{"compound": "Al2IrNiFe2Mn2", "space_group": "No. 115", "method": "r2SCAN meta-GGA", "maximum sphere-projected spin moment [Bohr magnetons]": 3.33}
{"compound": "wurtz-kesterite SnCdAg2S4", "method": "r²SCAN+rVV10", "C44 [GPa]": 11.0, "C55 [GPa]": 11.6, "C66 [GPa]": 10.5, "C15 [GPa]": -0.6, "C25 [GPa]": -0.3, "C35 [GPa]": -0.5}